Task: estimate the the Bethe-Salpeter equation for an X-ray absorption spectrum (on r²SCAN's bands) result for SF₇B (P6₃mc).
Answer: X-ray absorption cross section at the first maximum of the sulfur K edge from the Bethe–Salpeter equation 1.50 Mb